We ran r2SCAN+rVV10 on HfS3 (space group P2_1/m, #11) (remark: without LO-TO splitting) and found that its highest Γ-point phonon frequency is 531 cm^-1. Measurements on it find a highest zone-centre phonon of 525 cm⁻¹ (ZrSe3 type, Bu mode, S-S pair stretch, infrared transmission).

We ran r2SCAN on Y2Cr2C3 (space group C2/m, #12) (remark: without LO-TO splitting) and found that its highest Γ-point phonon frequency is 653 cm^-1.